InNb3O6 in P-62m, #189 by r2SCAN+rVV10 -> cell volume V 154.3 Å³, number of formula units Z 1, volume per atom 15.43 Å³
ScPtCd in I4mm, #107 by PET-OMat-S (machine-learned potential) -> unit-cell volume 114.2 Å³, number of atoms in the cell 6
TaNb2Mo5 in I4/mmm, #139 by GGA-PBEsol -> unit cell volume (16 atoms) 256.9 Å³
Pd5CdSe in P4/mmm by r²SCAN -> volume of the conventional unit cell (7 atoms) 114.9 Å³
Nb5Al in Cmmm, #65 by r²SCAN -> unit cell volume 211.8 Å³, number of atoms in the cell 12
PtPdCu2 in Fm-3m, #225 by r2SCAN+SOC -> conventional cell volume (16 atoms) 212.8 Å³
Zn2SnO4 in Cmmm, #65 by MACE-MPA-0 (machine-learned potential) -> unit-cell volume (Z = 2) 172.0 Å³
Y2Fe14B in P42/mnm, #136 by GGA-PBEsol -> unit cell volume 843.2 Å³, number of formula units Z 4, volume per atom 12.40 Å³